Simulation summary

SmRu2 in Fd-3m / r2SCAN / density of states at the Fermi energy: 0.88 per eV per atom / unenhanced Sommerfeld coefficient γ: 6.24 mJ/(mol K²) / density ρ: 10.77 g/cc / net magnetic moment excluding 4f moments: 0.32 μB per formula unit
Ca3La2Pd2 in C2/m / r2SCAN / hull distance: 43 meV per atom / crystal binding energy relative to isolated atoms: 3.64 eV atom⁻¹ / density of states at the Fermi energy: 1.00 per eV per atom / unenhanced Sommerfeld coefficient γ: 16.52 mJ/(mol K²) / density ρ: 4.61 g/cc